Simulation summary

Crystal; Symmetry; Method; Bandgap difference (lowest direct − fundamental, DD-r2SCANH) [eV]
CaTaO2N; Cmc2_1, no. 36; DD-r2SCANH with spin-orbit coupling; 0.35
PbO (lead oxide); C2/c, no. 15; DD-r2SCANH with spin-orbit coupling; 0.13
Sr2Si(CN2)4; I-4, no. 82; DD-r2SCANH with spin-orbit coupling; 0.02
K3Ag3As2 (potassium silver arsenide); R-3m, no. 166; DD-r2SCANH with spin-orbit coupling; 0.00
C11H6O10; P2_1/c, no. 14; DD-r2SCANH; 0.00
LiSbS2; Cmc21; DD-r2SCANH with spin-orbit coupling; 0.21
AlSi2O5(OH); P-1; DD-r2SCANH; 0.14
Tl3NbO4; P-3; DD-r2SCANH with spin-orbit coupling; 0.30
Al4O3(BO3)2; P-3c1, no. 165; DD-r2SCANH; 0.00
HfTiO4; I41/amd; DD-r2SCANH with spin-orbit coupling; 0.00
NaHSO4; Cc, no. 9; DD-r2SCANH; 0.02
BaZnS2; P3m1; DD-r2SCANH with spin-orbit coupling; 0.00
KLiTe; P4/nmm; DD-r2SCANH with spin-orbit coupling; 0.00
Na6MgCH4I8; F-43m, no. 216; DD-r2SCANH with spin-orbit coupling; 0.00
ferroelectric orthorhombic ZrO2; -; DD-r2SCANH with spin-orbit coupling; 0.15
LiScF4 (lithium scandium fluoride); I4_1/a, no. 88; DD-r2SCANH; 0.07
La3In3SnTe7 (lanthanum indium tin telluride); R3, no. 146; DD-r2SCANH with spin-orbit coupling; 0.14
tetragonal GeO2; -; DD-r2SCANH with spin-orbit coupling; 0.00
TlAlMo2O8 (thallium aluminum molybdenum oxide); P-3m1, no. 164; DD-r2SCANH with spin-orbit coupling; 0.08
Na2LiPO4; Pna2_1, no. 33; DD-r2SCANH; 0.00
Be4OF6; C2, no. 5; DD-r2SCANH; 0.00
NaThMnH6 (sodium thorium manganese hydride); F-43m, no. 216; DD-r2SCANH with spin-orbit coupling; 0.07
ordered Cd0.5Zn0.5S2C2N2; C2, no. 5; DD-r2SCANH with spin-orbit coupling; 0.00
Li7N2Cl; R-3m, no. 166; DD-r2SCANH; 0.09